| Compound | Space group | Method | Magnitude of CQ(Bi) [MHz] | Highest nuclear quadrupole resonance frequency of bismuth [MHz] | zz component of the O electric-field-gradient tensor in its principal axis system [×10²¹ V/m²] | Asymmetry parameter of the electric field gradient at O | Magnitude of CQ(O) [MHz] | Highest nuclear quadrupole resonance frequency of oxygen [MHz] |
|---|---|---|---|---|---|---|---|---|
| La4GaBiO (lanthanum gallium bismuth oxide) | Cmcm, No. 63 | r2SCAN+rVV10 | 133 | 21.9 | 0.09 | 0.29 | 0.053 | 0.016 |